When Mo3Co3Ni2 in Pmm2, #25 is calculated with PBEsol+DMFT, the electronic heat capacity coefficient γ is 71.792 mJ/(mol K²).
We ran PBEsol+DMFT on HfPtNiCu in Pmmm, #47 and found that its electronic heat capacity coefficient γ is 8.276 mJ/(mol K²).
When TiMoSi2 in Pmn21, #31 is calculated with PBEsol+DMFT, the electronic heat capacity coefficient γ is 4.468 mJ/(mol K²).
We ran PBEsol+DMFT on Mn3Rh in P-4m2 (+1.8% shear strain between [001] and [110]) and found that its electronic heat capacity coefficient γ is 54.36 mJ/(mol K²).
We ran PBEsol+DMFT on CoMn in P3m1, #156 (+1.2% biaxial strain in the (10-10) plane) and found that its electronic heat capacity coefficient γ is 13.890 mJ/(mol K²).
We ran PBEsol+DMFT on the (110) surface of Ti2Ru3Ni2Al3 in P4mm (4.3 Å film) and found that its electronic heat capacity coefficient γ is 21.14 mJ/(mol K²).
We ran PBEsol+DMFT on L21 VRu2Si (at 5 GPa) (remark: not the ground state) and found that its electronic heat capacity coefficient γ is 13.960 mJ/(mol K²).
We ran PBEsol+DMFT on YNiGe in P63/mmc, #194 and found that its electronic heat capacity coefficient γ is 6.120 mJ/(mol K²).
We ran PBEsol+DMFT on CoPt4Ni in P4/mmm, #123 (+1.5% uniaxial strain along [100]) and found that its electronic heat capacity coefficient γ is 70.62 mJ/(mol K²).
When the (010) surface of TiW2AgAl5 in Fmm2 (6.7 Å film) is calculated with PBEsol+DMFT, the electronic heat capacity coefficient γ is 16.272 mJ/(mol K²).
When the (100) surface of LaPtPdGa2 in P4/nmm (4.3 Å film) is calculated with PBEsol+DMFT, the electronic heat capacity coefficient γ is 7.450 mJ/(mol K²).
We ran PBEsol+DMFT on ScRuCo2C in P4/mmm, #123 and found that its electronic heat capacity coefficient γ is 16.075 mJ/(mol K²).
When the Ni8N(111) surface in Fm-3m, #225 (8.2 Å film) is calculated with PBEsol+DMFT, the electronic heat capacity coefficient γ is 115.29 mJ/(mol K²).
We ran PBEsol+DMFT on Zr2Co2Al in Immm and found that its electronic heat capacity coefficient γ is 13.515 mJ/(mol K²).
We ran PBEsol+DMFT on rhombohedral V2O3 and found that its electronic heat capacity coefficient γ is 78.35 mJ/(mol K²).
We ran PBEsol+DMFT on ZrIrCoAl in F-43m, #216 and found that its electronic heat capacity coefficient γ is 22.076 mJ/(mol K²).
We ran PBEsol+DMFT on Y2RuSi in P4/mmm and found that its electronic heat capacity coefficient γ is 4.592 mJ/(mol K²).
We ran PBEsol+DMFT on PdSi2P3 in Imm2, #44 (on the lattice of NiSi2P3) and found that its electronic heat capacity coefficient γ is 1.686 mJ/(mol K²).
When Ta4FeCu3 in Pmmm, #47 (on the lattice of Hf4FeCu3) is calculated with PBEsol+DMFT, the electronic heat capacity coefficient γ is 26.224 mJ/(mol K²).
We ran PBEsol+DMFT on Hf2VS2Se4 in Cm (+1% biaxial strain in the (001) plane) and found that its electronic heat capacity coefficient γ is 57.357 mJ/(mol K²).
We ran PBEsol+DMFT on RuNi8 in I4/mmm, #139 and found that its electronic heat capacity coefficient γ is 86.652 mJ/(mol K²).
When Ru12Al2Ge in I4/m, #87 is calculated with PBEsol+DMFT, the electronic heat capacity coefficient γ is 57.64 mJ/(mol K²).
We ran PBEsol+DMFT on CaCo2BP in I4mm, #107 and found that its electronic heat capacity coefficient γ is 5.665 mJ/(mol K²).
We ran PBEsol+DMFT on V3PtB4 in Pmmm, #47 (-1.5% biaxial strain in the (001) plane) and found that its electronic heat capacity coefficient γ is 21.096 mJ/(mol K²).